HSE gives CaB2C2 (I4/mcm, tetragonal) a position of the strongest Raman peak above 50 cm⁻¹ (HSE06) of 927 cm^-1, a Raman scattering efficiency of the strongest peak above 50 cm⁻¹ (HSE06) of 15422.1 10⁻⁹ per cm and steradian, a sum of HSE06 scattering efficiencies of all Raman peaks above 50 cm⁻¹ excluding longitudinal optical phonons of 18676.8 10⁻⁹ per cm and steradian, a fraction of the total integrated Raman intensity in the strongest peak (HSE06) of 83 % and a HSE06 maximum zone-center phonon frequency without the non-analytical term correction of 1322 cm^-1.